FeIr₂Rh [I-4m2, No. 119], P = 2 GPa by PBEsol -> density of states within about 0.2 eV of the Fermi energy 1.073 states/eV per atom, average Fermi velocity 3.631 10⁵ m/s, spin polarization near the Fermi level 2.79 %, maximum atom-resolved spin moment 2.469 Bohr magnetons
Cs2ZnSiS4 [C2] by r2SCAN -> E_f -1.26 eV atom⁻¹
MgYRh [P-62m, No. 189] by HSE06 -> density of states within about 0.2 eV of the Fermi energy 0.438 states/eV per atom
AuAsO₄ [C2/c, No. 15], V_Au, equilibrated with the crystal's decomposition phases by r²SCAN with HSE06 band edges -> ΔEf(q = +1) with the Fermi energy at the VBM 3.10 eV, ΔEf(q = 0) with the Fermi energy at the VBM 5.04 eV, ΔEf(q = -1) with the Fermi energy at the VBM 6.70 eV, ΔEf(q = -2) with the Fermi energy at the VBM 9.78 eV, ΔEf(q = -3) with the Fermi energy at the VBM 13.31 eV